trigonal TaSeS (space group P3m1, No. 156) / r2SCAN+rVV10 / share of sunlight that a flat surface absorbs 54 % / plasmonic quality −ε1/ε2 at 633 nm 0.32 / reflectance at 633 nm 50 %
cubic Nb6PdAu (space group Pm-3, No. 200) / r2SCAN+rVV10 / share of sunlight that a flat surface absorbs 31 % / plasmonic quality −ε1/ε2 at 633 nm 0.19 / reflectance at 633 nm 65 % / transmittance of daylight through a film 10 nm thick 12 % / contrast of the reflectance between polarisations at 633 nm 0 points / mean ε2 of the transitions between bands from 800 to 2500 nm 74.6
As3P (space group R3m) / r2SCAN meta-GGA / share of sunlight that a flat surface absorbs 59 % / plasmonic quality −ε1/ε2 at 633 nm 0.00 / reflectance at 633 nm 40 % / transmittance of daylight through a film 10 nm thick 32 % / contrast of the reflectance between polarisations at 633 nm 6 points / mean ε2 of the transitions between bands from 800 to 2500 nm 8.5
tetragonal BaNi2Sb2 (space group I4/mmm, No. 139) / r2SCAN meta-GGA / share of sunlight that a flat surface absorbs 48 % / transmittance of daylight through a film 200 nm thick 0.0 %
hexagonal Pd3PbBi (space group P-6m2, No. 187) / r2SCAN+rVV10 / share of sunlight that a flat surface absorbs 35 % / plasmonic quality −ε1/ε2 at 532 nm 0.42 / reflectance at 532 nm 60 % / transmittance of daylight through a film 10 nm thick 26 % / contrast of the reflectance between polarisations at 532 nm 9 points / ratio of the second-greatest to the greatest of the three principal plasma energies 1
tetragonal BiSb (space group I4mm, No. 107) / r2SCAN meta-GGA / share of sunlight that a flat surface absorbs 18 % / plasmonic quality −ε1/ε2 at 633 nm 1.88 / reflectance at 633 nm 81 % / contrast of the reflectance between polarisations at 633 nm 44 points
tetragonal Li6HgBi (space group P4/mmm, No. 123) / r2SCAN+rVV10 / share of sunlight that a flat surface absorbs 45 % / plasmonic quality −ε1/ε2 at 555 nm 0.00 / reflectance at 555 nm 30 % / transmittance of daylight through a film 10 nm thick 50 % / contrast of the reflectance between polarisations at 555 nm 10 points / ratio of the second-greatest to the greatest of the three principal plasma energies 1
orthorhombic Sr2InN (space group Cmcm, No. 63) / r2SCAN meta-GGA / share of sunlight that a flat surface absorbs 54 % / plasmonic quality −ε1/ε2 at 633 nm 0.00 / reflectance at 633 nm 44 % / transmittance of daylight through a film 10 nm thick 42 %
tetragonal SrSnBi2 (space group P4/mmm, No. 123) / r2SCAN meta-GGA / share of sunlight that a flat surface absorbs 22 % / plasmonic quality −ε1/ε2 at 532 nm 1.45 / reflectance at 532 nm 77 % / transmittance of daylight through a film 10 nm thick 26 % / contrast of the reflectance between polarisations at 532 nm 3 points
ThMo2Si2C (space group P4/mmm) / r2SCAN meta-GGA / share of sunlight that a flat surface absorbs 45 % / plasmonic quality −ε1/ε2 at 800 nm 0.00 / reflectance at 800 nm 58 % / transmittance of daylight through a film 10 nm thick 26 % / contrast of the reflectance between polarisations at 800 nm 7 points
Pd2GaAl (space group Fm-3m) / r2SCAN meta-GGA / share of sunlight that a flat surface absorbs 27 % / plasmonic quality −ε1/ε2 at 633 nm 2.33 / reflectance at 633 nm 76 % / transmittance of daylight through a film 10 nm thick 64 %
MoSi2-type Ti2Pd (space group I4/mmm) / r2SCAN meta-GGA / share of sunlight that a flat surface absorbs 39 % / plasmonic quality −ε1/ε2 at 633 nm 0.20 / reflectance at 633 nm 62 % / transmittance of daylight through a film 10 nm thick 19 % / contrast of the reflectance between polarisations at 633 nm 16 points / ratio of the second-greatest to the greatest of the three principal plasma energies 1